Calculated properties

Formula & Symmetry & Case & Theory & Remark & Result & experimental value \\
\hline
RbPbNpCl6 & P-31c & - & r2SCAN+rVV10 shifted to the HSE06 gap & - & direct optical absorption onset E$_{onset}$ at 1 μm⁻¹ 4.83 eV; computed optical absorption onset relative to E$_{g}$ 1.04 eV; direct optical absorption onset E$_{onset}$ at 10 μm⁻¹ 5.21 eV; linear absorption coefficient (direct transitions, 589 nm) 0.00 per μm; η$_{max}$ of an ideal 0.5 μm thick solar cell (direct transitions only) 0.0 % & - \\
half-Heusler MgCuBi(111) surface & - & Mg termination above Cu & r2SCAN & - & work function φ 3.7 eV & - \\
Mg2GaPN4 & Pmn21 & at 300 K & r2SCAN & - & intragrain lattice thermal conductivity along a for a grain size of 100 nm 19 W/(m K); grain-interior phonon thermal conductivity parallel to b at 100 nm grain size 11 W/(m K); κ$_{L}$ ∥ c (within one 100 nm grain) 17 W/(m K) & - \\
Cu$_{2}$MgTiSe$_{4}$ & I$\bar{4}$2m, No. 121 & - & r2SCAN & - & main Raman peak position 215 1/cm; % of total integrated Raman intensity in the dominant peak 56; Raman scattering efficiency of the most intense mode 10000 ×10⁻⁹ per cm per sr; sum of the scattering efficiencies of all Raman lines 19000 ×10⁻⁹ per cm per sr; orientationally averaged clamped-ion permittivity 9.64 & - \\
Rb$_{2}$Pu$_{2}$ZrTe$_{6}$ & C2/m, No. 12 & - & r2SCAN+rVV10 & - & energy above the convex hull 30 meV per atom; cohesive energy 4.05 eV atom⁻¹; mass density 5.81 g/cm³; formation energy with SOC -1.294 eV atom⁻¹ & - \\
ZnBeGe$_{2}$N$_{4}$ & I$\bar{4}$, No. 82 & V$_\text{Ge}$ defect, Wyckoff position 2d (0, 0.5, 0.75) & r2SCAN with HSE06 band edges & further charges may be stable & ZPL of the conduction-band-to-defect transition (initial charge state +1) 2.05 eV; Franck-Condon shift d$_{FC}$ for capture of an electron by a center of charge +1 0.88 eV; average phonon energy ⟨ħω⟩ for electron trapping at a defect of charge +1 72 meV; lower limit on the Huang–Rhys factor for electron capture by a center of charge +1 12.1; classical barrier for electron capture by multiphonon emission at a center of charge +1 0.39 eV; E$_{em}$ (radiative e⁻ capture, initial charge +1) 1.17 eV & - \\
RbHfTiN$_{3}$ & Cmcm, No. 63 & - & r2SCAN & - & energy above the convex hull 15 meV per atom; cohesive energy 5.80 eV atom⁻¹; mass density 6.83 g/cm³; formation energy with SOC -1.442 eV atom⁻¹ & - \\
In$_{4}$GaAs$_{4}$Sb & I$\bar{4}$m2, No. 119 & +1.5% isotropic strain within the (001) plane & PBEsol & - & atomic volume 29 Å³/atom & - \\
interface between iridium oxide and indium phosphide (001) & - & - & r2SCAN & - & interfacial energy -2.10 J/m² & - \\
orthorhombic cesium lead tribromide & - & - & r2SCAN+rVV10 & - & computed direct band gap 2.33 eV; computed SOC-corrected band gap 1.24 eV & - \\
RbLaSiSe4 & P21/m & - & r2SCAN+rVV10 & - & m$_{h}$* (∥ b) 0.24 m₀; hole mass 4° off the a-axis 3.6 m₀; m* of holes at 4° from the normal to (001) 13 m₀ & - \\
Mg$_{6}$PtAg & R$\bar{3}$m, No. 166 & - & r2SCAN & - & atomic volume 18 Å³/atom & - \\
YIn$_{3}$Te$_{4}$ & R$\bar{3}$m, No. 166 & - & r2SCAN+rVV10 & - & electronic density of states N(E$_{F}$) with SO coupling 0.21 per eV per atom & - \\
Zr2TiIr3 & Imma & 193Ir Mössbauer spectrum & r2SCAN & - & mean isomer shift δ with respect to metallic iridium 1.19 mm/s & - \\
Ta$_{2}$VF$_{12}$(010) surface & P$\bar{1}$, No. 2 & a half-occupied layer of F termination above Ta, a half-occupied layer of F and V & r2SCAN+U+rVV10 & - & site-projected magnetic moment of the outermost V atoms 2.25 Bohr magnetons & - \\
MgFeP$_{2}$O$_{7}$ & P$\bar{1}$, No. 2 & - & r2SCAN+U & - & average frequency weighted by the Mg partial VDOS 305 1/cm; average frequency weighted by the Fe partial VDOS 197 1/cm; average frequency weighted by the P partial VDOS 647 1/cm; average frequency weighted by the O partial VDOS 529 1/cm & - \\
BaB2Se4 & Cccm & B vacancy, in the growth that favours it most & r2SCAN+rVV10 with HSE06 band edges & - & E$_{form}$ (E$_{F}$ at midgap) 1.56 eV & - \\
Ba$_{2}$Zn$_{2}$As$_{2}$O & C2/m, No. 12 & T/K = 300 & r2SCAN & - & median mean free path of heat-carrying phonons 23 nm; median speed of heat-carrying phonons 2.1 km/s; median lifetime of the phonons responsible for heat conduction 9.6 ps & - \\
Cs2Sb4O11 & C2/m & - & r2SCAN & - & electron effective mass m$_{e}$* at 23° to [101] 0.36 m₀; electron m* (∥ b) 0.38 m₀; electron effective mass m$_{e}$* at 27° to [10$\bar{1}$] 0.45 m₀ & - \\
trigonal yttrium oxide sulfide & - & self-trapped hole (STH) & r2SCAN & no self-trapped carrier was found & polaron binding energy 0.00 eV & - \\
AgMn$_{2}$S$_{4}$ & P2/m, No. 10 & - & r2SCAN & - & on-site magnetic moment m_Ag -0.06 Bohr magnetons & - \\
Ba3MgSb2O9 & P63/mmc & - & r2SCAN & - & mean on-site force constant Φ$_{ii}$ of Ba 94 N/m; mean on-site force constant Φ$_{ii}$ of Mg 136 N/m; mean on-site force constant Φ$_{ii}$ of Sb 624 N/m; mean on-site force constant Φ$_{ii}$ of O 188 N/m & - \\
Zr$_{3}$O$_{2}$(10$\bar{1}$1) surface & R$\bar{3}$c, No. 167 & film thickness 11.5 Å & r2SCAN+D3(BJ) & - & surface energy σ 2.1 J/m² & - \\
NbMo$_{2}$CrN$_{4}$ & P3m1, No. 156 & O$_\text{N}$ defect (next to 6 Mo), on 1 of 16 sublattice sites & LDA & doubtful: it includes the strain energy of another functional's geometry & substitution energy -0.5 eV & - \\
Na5Er4Si4O16F & I-4 & at 300 K & r2SCAN & - & phonon frequency below which 50% of the heat is carried for a grain size of 100 nm 56 1/cm; phonon frequency below which 90% of the heat is carried for a grain size of 100 nm 227 1/cm & - \\
strontium carbonate & R3m, No. 160 & - & r2SCAN & - & CBM effective mass 0.88 m₀ & - \\
elemental selenium & Pnnm, No. 58 & - & GW (G0W0 from r2SCAN) & - & computed band gap 2.1 eV & Se (hexagonal, P3121): band gap 1.74 eV (300 K) \\
Li$_{2}$BaSrH$_{6}$ & Fm$\bar{3}$m, No. 225 & - & r2SCAN & - & energy separation ΔE to the next valence band 1.70 eV & - \\
FeNiAl2 & P4/mmm & - & r2SCAN + SOC & - & magnetocrystalline anisotropy K 0.54 MJ/m³; MCA energy 0.16 meV per magnetic atom & - \\
AcZnPuO6 & P312 & - & r2SCAN+U & - & ΔH$_{f}$ -2.6 eV atom⁻¹ & - \\
TiV2Fe3 & P4/mmm & - & r2SCAN + SOC & - & m$_{L}$(V) with spins along the c direction -0.024 Bohr magnetons; orbital magnetic moment of vanadium with spins along the a axis -0.025 Bohr magnetons & - \\
Ta$_{2}$Mo & P4/nmm, No. 129 & - & PET-OMat-S (machine-learned potential) & - & atomic volume 17 Å³/atom & - \\